First-principles data

crystal  symmetry  functional  result
Ga2VCl8  C2/c  r2SCAN+U+rVV10  field gradient Vzz (Ga) -5.00 ×10²¹ V/m²; field gradient's asymmetry (Ga) 0.58; quadrupole coupling size (Ga) 20.7 MHz; highest NQR line (Ga) 10.9 MHz; field gradient Vzz (V) -0.35 ×10²¹ V/m²; field gradient's asymmetry (V) 0.06
Al(OH)2Br·2H2O  C2/c, No. 15  r2SCAN+rVV10  field gradient Vzz (Al) -1.48 ×10²¹ V/m²; field gradient's asymmetry (Al) 0.50; quadrupole coupling size (Al) 5.25 MHz; highest NQR line (Al) 1.51 MHz; field gradient Vzz (Br) -3.01 ×10²¹ V/m²; field gradient's asymmetry (Br) 0.78
Y2IrPdAl4  Amm2, No. 38  DFT-r2SCAN  field gradient Vzz (Pd) 4.03 ×10²¹ V/m²; field gradient's asymmetry (Pd) 0.21; quadrupole coupling size (Pd) 64.4 MHz; highest NQR line (Pd) 19.1 MHz
Nb4VNi4P4  I4/m  DFT-r2SCAN  field gradient Vzz (Nb) 2.66 ×10²¹ V/m²; field gradient's asymmetry (Nb) 0.78; quadrupole coupling size (Nb) 20.6 MHz; highest NQR line (Nb) 3.26 MHz; field gradient Vzz (V) -1.90 ×10²¹ V/m²; field gradient's asymmetry (V) 0.00
IrPt2Sb6  P-31m, No. 162  DFT-r2SCAN  field gradient Vzz (Sb) 16.0 ×10²¹ V/m²; field gradient's asymmetry (Sb) 0.39; quadrupole coupling size (Sb) 210 MHz; highest NQR line (Sb) 61.2 MHz
Fe2AlB2  P4/mbm  DFT-r2SCAN  field gradient Vzz (Fe) 1.99 ×10²¹ V/m²; field gradient's asymmetry (Fe) 0.50; field gradient Vzz (Al) 0.26 ×10²¹ V/m²; field gradient's asymmetry (Al) 0.00; quadrupole coupling size (Al) 0.922 MHz; highest NQR line (Al) 0.277 MHz
ordered Cs0.5K0.5SnBi  P3m1, No. 156  r2SCAN+rVV10  field gradient Vzz (Cs) -7.88 ×10²¹ V/m²; field gradient's asymmetry (Cs) 0.00; quadrupole coupling size (Cs) 0.653 MHz; highest NQR line (Cs) 0.140 MHz; field gradient Vzz (K) -0.50 ×10²¹ V/m²; field gradient's asymmetry (K) 0.00
BiCu2AlSe4  I-42m, No. 121  r2SCAN+rVV10  field gradient Vzz (Se) -8.77 ×10²¹ V/m²; field gradient's asymmetry (Se) 0.96